Computed values

When monoclinic Na2NiO6Pd2 (space group C2/m) is calculated with r2SCAN+U, the hull distance is 0.0 meV per atom and the mass per unit volume is 5.38 g/cc. We ran r2SCAN on monoclinic AmNaO6SrW (space group Cm) and found that its hull distance is 53 meV per atom, its cohesive energy Ec is 5.78 eV per atom, its mass per unit volume is 7.86 g/cc and its SOC-corrected formation energy is -2.769 eV per atom. We ran r2SCAN+rVV10 on defect chalcopyrite cadmium gallium telluride and found that its hull distance is 0.0 meV per atom, its cohesive energy Ec is 2.93 eV per atom, its mass per unit volume is 5.66 g/cc and its SOC-corrected formation energy is -0.436 eV per atom. In the lab, it shows a density of 5.77 g/cm³ (defect chalcopyrite). We ran r2SCAN on orthorhombic AsLiO4Rb2 (space group Cmc21) and found that its hull distance is 0.0 meV per atom, its cohesive energy Ec is 4.11 eV per atom and its mass per unit volume is 3.93 g/cc. When Ho3SbO3 (space group C2/m) is calculated with r2SCAN (remark: 4f levels left out), the hull distance is 37 meV per atom, the mass per unit volume is 8.72 g/cc and the SOC-corrected formation energy is -3.161 eV per atom. When monoclinic AsO5ScSr (space group C2/c) is calculated with r2SCAN, the hull distance is 30 meV per atom, the cohesive energy Ec is 5.62 eV per atom and the mass per unit volume is 4.34 g/cc. When Li3GaF6 (space group Pna21) is calculated with r2SCAN, the hull distance is 0.0 meV per atom, the cohesive energy Ec is 4.38 eV per atom and the mass per unit volume is 3.46 g/cc. We ran r2SCAN+rVV10 on trigonal AgP2Se6Y (space group P-31c) and found that its hull distance is 0.0 meV per atom, its cohesive energy Ec is 3.75 eV per atom and its mass per unit volume is 4.77 g/cc. We ran r2SCAN on rhombohedral ordered Na0.375Li0.625Cl (space group R-3m) and found that its hull distance is 18 meV per atom, its cohesive energy Ec is 3.41 eV per atom and its mass per unit volume is 2.15 g/cc. When triclinic GeKLi3S4 (space group P-1) is calculated with r2SCAN, the hull distance is 1 meV per atom, the cohesive energy Ec is 3.60 eV per atom and the mass per unit volume is 2.25 g/cc. We ran r2SCAN+rVV10 on triclinic C11H10N2O2S2 (space group P-1) and found that its hull distance is 284 meV per atom, its cohesive energy Ec is 4.88 eV per atom and its mass per unit volume is 1.64 g/cc. We ran r2SCAN+rVV10 on monoclinic Cs2SeTe2V (space group C2/m) and found that its hull distance is 37 meV per atom, its cohesive energy Ec is 3.42 eV per atom, its mass per unit volume is 4.34 g/cc and its SOC-corrected formation energy is -1.051 eV per atom. We ran r2SCAN+U+rVV10 on triclinic MnC6O6N2H6S2F6 (space group P-1) and found that its hull distance is 286 meV per atom and its mass per unit volume is 2.14 g/cc. We ran r2SCAN on trigonal CTGS (Ca3Ga3TaSi2O14) (space group P321) and found that its hull distance is 4 meV per atom, its cohesive energy Ec is 6.03 eV per atom, its mass per unit volume is 4.63 g/cc and its SOC-corrected formation energy is -2.907 eV per atom. When Ca3Ga3TaSi2O14 (P321) is measured, the density is 4.63 g/cm³ (langasite type, single crystal, 298 K). When trigonal Br2Gd2Ge (space group P-3m1) is calculated with r2SCAN+rVV10, the hull distance is 0.0 meV per atom, the cohesive energy Ec is 4.76 eV per atom and the mass per unit volume is 6.16 g/cc. When tetragonal F5LiTl4 (space group I4/m) is calculated with r2SCAN, the hull distance is 11 meV per atom, the cohesive energy Ec is 3.56 eV per atom, the mass per unit volume is 8.38 g/cc and the SOC-corrected formation energy is -2.060 eV per atom.